DFT results

When the (111) surface of TaRu3 (space group Pm-3m) is calculated with RPBE, the energy of adsorption of CO (GGA-RPBE) is -1.794 eV.